Q: What does r2SCAN+rVV10 give for orthorhombic TaO(AsO4) in Pnma?
A: The total magnetic moment is 0.00 μB per formula unit.

Q: What does r2SCAN+U give for triclinic Bi2FeTiO6 in P1?
A: The total magnetization is 0.00 μB per formula unit.

Q: What does r²SCAN give for tetragonal KCuSe in I4/m?
A: The total spin moment is 0.00 μB/formula unit.

Q: What does r²SCAN give for monoclinic BaBi2SnS6 in P21/m?
A: The net magnetic moment is 0.00 μB/formula unit.

Q: What does r²SCAN give for Pd3S8 in R-3?
A: The magnetic moment is 0.00 μB per formula unit.

Q: What does GGA-PBE give for rhombohedral AlV(BO3)2 in R-3?
A: The magnetic moment is 2.0 μB/formula unit.

Q: What does r²SCAN give for rhombohedral MgZr4N5 in R-3m?
A: The total spin moment per formula unit is 0.00 μB.

Task: estimate the r²SCAN result for tetragonal HgAs2 in P43212.
Answer: net moment 0.00 μB/formula unit

Q: What does r2SCAN0 give for La2SiO5 in P21/c?
A: The magnetic moment is 0.00 μB per formula unit.

Task: estimate the r2SCAN+rVV10 result for trigonal InSiSe3 in P-31m.
Answer: magnetic moment per formula unit 0.00 μB

Task: estimate the GGA-PBE result for Ti2TaSn in P42/mmc.
Answer: magnetic moment 0.35 μB/formula unit

Q: What does DFT-LDA give for tetragonal Cu2CoSnS4 in I-42m (remark: not the ground state)?
A: The total magnetic moment is 2.60 μB per formula unit.

Task: estimate the MS-B86bl result for tetragonal CoPtNi2Cu4 in I4mm (remark: another spin order may be lower).
Answer: net magnetic moment 2.81 μB/formula unit

Q: What does GGA-PBE give for tetragonal Li4Ta5Os4Al3 in I-42m?
A: The total magnetic moment per formula unit is 0.00 μB.

Task: estimate the GGA-PBE result for PtPdFe2 in C2/m (remark: another spin order may be lower).
Answer: magnetic moment 6.29 μB per formula unit

Task: estimate the r²SCAN result for hexagonal KYHf3CN4 in P63mc.
Answer: magnetic moment 0.00 μB per formula unit

Task: estimate the HSE12s result for hexagonal Mn2Co3Si in P63/mmc.
Answer: total spin moment 14.50 μB/formula unit

Task: estimate the rev-vdW-DF2 result for monoclinic OsHBr2Cl4 in C2/m (remark: another spin order may be lower).
Answer: total spin moment per formula unit 3.00 μB

Q: What does r²SCAN give for orthorhombic Nb36MnSi23 in Pmm2?
A: The total magnetic moment per formula unit is 2.23 μB.

Task: estimate the r²SCAN result for Gd2Te2O7 in Fd-3m (remark: the magnetic order is undecided).
Answer: total magnetic moment per formula unit 0.00 μB

Q: What does HSE give for hexagonal Na3Bi in P63/mmc?
A: The total magnetic moment per formula unit is 0.00 μB.

Task: estimate the r²SCAN result for La2Mg3Si3O12 in I41/acd.
Answer: net moment per formula unit 0.00 μB

Q: What does r²SCAN give for hexagonal GdPt2Sn in P63/mmc?
A: The total magnetic moment per formula unit is 7.19 μB.

Task: estimate the r2SCAN+U+rVV10 result for monoclinic Ca3CoMnO6 in C2/c.
Answer: total spin moment 0.00 μB/formula unit

Q: What does r²SCAN give for Sc5InGa3 in P63/mcm?
A: The net moment per formula unit is 0.83 μB.

Task: estimate the r2SCAN+U+rVV10 result for rhombohedral Mg2MnSnO6 in R-3 (remark: the magnetic order is undecided).
Answer: total magnetic moment 3.0 μB per formula unit

Task: estimate the r²SCAN result for tetragonal MnFe8 in I4/mmm.
Answer: total magnetic moment per formula unit 19.04 μB

Q: What does AM05+U give for tetragonal AmOCl in P4/nmm?
A: The magnetic moment per formula unit is 6.0 μB.

Task: estimate the r2SCAN+rVV10 result for trigonal LiScSeS in P3m1.
Answer: magnetic moment per formula unit 0.00 μB

Q: What does r²SCAN give for wurtzite LiCl?
A: The magnetic moment is 0.00 μB/formula unit.

Task: estimate the r²SCAN result for LiAlTiO4 in P4322.
Answer: magnetic moment 0.00 μB per formula unit

Task: estimate the HSE12s result for tetragonal YCrPd6 in P4/mmm (remark: not the ground state).
Answer: total magnetic moment 3.84 μB per formula unit